Computed values

VASP (PBE) run on zb-BP layer (thickness d = 20 µm, doping N = 2 × 10¹⁵ cm⁻³) (remark: an upper limit) finished: log10 of the tunneling current at the breakdown voltage = -20 A/cm²
VASP (mBJ) run on GeSi (thickness 1.6 um, dopant conc. 1E+15 cm-3) (remark: an upper limit) finished: log10 of the tunneling current at the breakdown voltage = -20 A/cm²
VASP (mBJ) run on AlAs (thickness 1.1 um, dopant conc. 1E+15 cm-3) (remark: an upper limit) finished: log10 of the tunneling current at the breakdown voltage = -20 A/cm²